Computed values

Task: estimate the r²SCAN+rVV10 result for InLaSr2Se4 (P2/m).
Answer: In quadrupolar coupling magnitude 12.8 MHz and highest In NQR frequency 2.01 MHz

Task: estimate the r²SCAN+rVV10 result for CuRb2BrCl3 (Aea2).
Answer: energy separation to the next valence band of the same spin 0.28 eV

Task: estimate the DFT-r2SCAN result for a dilute Sn dopant in RhZr6Te2 (P-62m) (remark: it replaces Te).
Answer: enthalpy of solution at saturation -0.24 eV and relaxation volume ΔV_rel 0.8 Å³ per solute atom

Task: estimate the DFT-r2SCAN result for Lu3Ga5O12 (Ia-3d).
Answer: slope of ω(P) for the highest-energy phonon 4.7 cm-1/GPa, mode Grüneisen parameter of the highest-frequency phonon 1.12, lowest Grüneisen parameter among modes from 50 cm-1 upward 0.3 and B 183 GPa

Q: What does DFT-r2SCAN give for Rh2ZnB (R3m)?
A: The interband part of Im ε(ω) at a photon energy of 0.5 eV is 26, the interband part of Im ε(ω) at a photon energy of 0.75 eV is 17, the interband part of Im ε(ω) at a photon energy of 1 eV is 16, the interband part of Im ε(ω) at a photon energy of 1.25 eV is 16, the interband part of Im ε(ω) at a photon energy of 1.5 eV is 14 and the interband part of Im ε(ω) at a photon energy of 2 eV is 11.

Task: estimate the DFT-PBEsol result for Cu3Ag7(110) (P4mm) (4.0 Å thick film).
Answer: E_vac − E_F 4.5 eV

Q: What does DFT-r2SCAN give for Cu2La3 (C2/m)?
A: The bulk modulus K is 36 GPa.

Task: estimate the DFT-r2SCAN result for Ga2Ag2TeS3 (C2) (remark: signs depend on the cell's orientation).
Answer: piezoelectric coefficient d14 -5.8 pC/N, piezoelectric coefficient d16 -9.0 pC/N, piezoelectric coefficient d21 -6.6 pC/N, piezoelectric coefficient d22 -0.4 pC/N, piezoelectric coefficient d23 5.2 pC/N and piezoelectric coefficient d25 1.3 pC/N

Task: estimate the MACE-MPA-0 (machine-learned potential) result for TiHfSi (P4/nmm) (+0.8% [110] uniaxial strain).
Answer: energy difference ΔE with respect to the unstrained lattice 0.850 meV per atom and uniaxial stress (+ tensile, − compressive) 1.982 GPa

Task: estimate the r²SCAN+U result for HfMnLi4O6 (C2).
Answer: m(Mn) 2.63 Bohr magnetons

Task: estimate the PBEsol+D3(BJ) result for Cu2GeS2Te (Imm2).
Answer: volume per atom 20 A^3/atom

Q: What does DFT-PBEsol give for Rh5Co3 (P4/mmm) (fixed Co3Pd5 cell)?
A: The average nearest-neighbor distance is 2.611 Å and the mean distance between the rhodium site and the 12 closest atoms is 2.662 Å.

Q: What does DFT-r2SCAN give for Pd8LaP2 (C2/m)?
A: The CIE L* is 79, the colour parameter a* is 4, the CIELAB b* is 2 and the C* value in CIELAB color space is 4.

Q: What does DFT-r2SCAN give for CaBe2Ge2-type Ni2SmAs2?
A: The Drude plasma frequency in the a direction is 4.3 eV and the c-axis plasma frequency is 3.2 eV.

Q: What does DFT-r2SCAN give for USc3Li3Se8 (R-3m)?
A: The magnetic moment is 0.0 μ_B/atom.

Task: estimate the r²SCAN with HSE06 band edges result for Zr(Sc) in HfScCuS4 (Imma) (defect formation energy minimized over growth conditions) (remark: further charges may be stable; Its formation energy is below zero at every Fermi level, so either the crystal takes up this defect in bulk, or a competing phase that would limit it isn't listed).
Answer: formation energy at the VBM for charge state +1 -1.04 eV and formation energy at the VBM for charge state 0 -0.15 eV

Q: What does DFT-r2SCAN give for Ba2Cu3AuSb4 (P-4m2)?
A: The reflectance dip wavelength is 730 nm and the reflectivity at the bottom of the spectral dip is 34 %.

Q: What does r²SCAN+U give for NiGeB2O6 (R-3) (at a temperature of 300 K)?
A: The wavenumber below which vibrational modes carry 50% of the heat current is 116 cm^-1 and the wavenumber below which vibrational modes carry 90% of the heat current is 238 cm^-1.

Task: estimate the r²SCAN+rVV10 result for C14H15NO2S2 (P2_1).
Answer: ΔE_hull 241 meV per atom, cohesive energy of the solid 4.77 eV per atom and mass density 1.42 g cm⁻³

Q: What does DFT-r2SCAN give for V2MnNi9 (P4/mmm)?
A: The magnetic moment is 0.4 μ_B/atom.

Task: estimate the r²SCAN + SOC result for free holes in AlZnNa2F7 weberite.
Answer: thermopower at 600 K for a doping level of 1e+18 cm⁻³ 745 μV/K, thermopower at 600 K for a doping level of 1e+19 cm⁻³ 546 μV/K, thermopower at 600 K for a doping level of 1e+20 cm⁻³ 349 μV/K and thermopower at 600 K for a doping level of 1e+21 cm⁻³ 155 μV/K

Task: estimate the DFT-r2SCAN result for the (110) surface of BaGe6N8 (Imm2) (remark: may be polar).
Answer: specific surface energy 1.9 J/m²

Q: What does DFT-r2SCAN give for Fe3Mn13 (Amm2)?
A: The magnetic polarization J is 0.50 T and the spin polarisation at the Fermi level is -18 %.

Q: What does HSE03 give for the (11-20) surface of PdNiIn2Bi (P3m1) (8.9 Å film)?
A: The E_vac − E_F is 4.3 eV.

Task: estimate the DFT-PBEsol result for TaSi2C3 (P3m1).
Answer: bulk modulus K 214 GPa

Q: What does r²SCAN+U give for Np2O2BrCl (P4mm)?
A: The ΔE_hull is 5 meV per atom and the mass density is 8.70 g cm⁻³.

Task: estimate the DFT-r2SCAN result for the (100) surface of Zn4P6N12S (I-43m) (ending in half a plane of P over 2 Zn, from the bulk band edges).
Answer: E_vac − E_VBM 6.7 eV

Task: estimate the r²SCAN+rVV10 with HSE06 band edges result for NiAl(110) on YF3(111) (β-YF3 structure).
Answer: barrier height Φ_Bn 3.53 eV

Q: What does r²SCAN+U give for Ba3Cr2MoO9 (P63/mmc) (remark: without LO-TO splitting)?
A: The top zone-centre optical mode is 756 cm^-1.

Q: What does DFT-r2SCAN give for VTiN2 (P4/mmm) (at a temperature of 300 K)?
A: The wavenumber below which vibrational modes carry 50% of the heat current is 133 cm^-1 and the wavenumber below which vibrational modes carry 90% of the heat current is 222 cm^-1.

Q: What does r²SCAN+rVV10 with HSE06 band edges give for CdZnTe2(100) [P-4m2] [zincblende (110)] on top of LaCrO3(001) [Pnma]?
A: The valence band offset (film relative to the substrate) is 1.64 eV and the conduction band offset (film relative to the substrate) is -1.23 eV.

Q: What does AMSET without the carriers' screening of phonons (r²SCAN's bands fitted to HSE06's, with spin-orbit coupling) give for zincblende MgTe (temperature: 600, bands: hse06, carriers: electrons, doping: 19)?
A: The n-type Seebeck coefficient S (10¹⁹ cm⁻³, 600 K, AMSET) is -195 μV/K, the peak n-type thermoelectric power factor S²σ at 600 K from AMSET is 6.3 μW/(cm K²), the n-type PF_max at 600 K (AMSET, best axis) is 6.3 μW/(cm K²), the n-type power factor anisotropy at 600 K (AMSET, best-axis peak over worst-axis value at the same doping) is 1.0 and the zT_max (n-type, 600 K, assumed κ_lat) is 0.20.